Formula, Space group, Case, Functional, Result
rhombohedral tricalcium tungstate, "R-3, no. 148", H interstitial defect (H_i), r2SCAN with HSE06 band edges, "ZPL energy for hole capture by the 0 charge state 3.64 eV; dFC (hole capture, initial charge state 0) 1.05 eV; average phonon energy ⟨ħω⟩ for hole trapping at a defect of charge 0 78 meV; lower bound on the Huang–Rhys factor S for hole capture in charge state 0 13.5; classical NMP hole-capture barrier (initial charge state 0) 1.59 eV; PL peak position for radiative hole capture by the 0 charge state 2.59 eV"
triclinic strontium germanate, "P-1, no. 2", "F on the O site (FO), site 2i at 0.04 0.41 0.4", r2SCAN with HSE06 band edges, "ZPL energy for hole capture by the -1 charge state 3.43 eV; dFC (hole capture, initial charge state -1) 1.70 eV; average phonon energy ⟨ħω⟩ for hole trapping at a defect of charge -1 43 meV; lower bound on the Huang–Rhys factor S for hole capture in charge state -1 39.8; classical NMP hole-capture barrier (initial charge state -1) 0.44 eV; PL peak position for radiative hole capture by the -1 charge state 1.73 eV"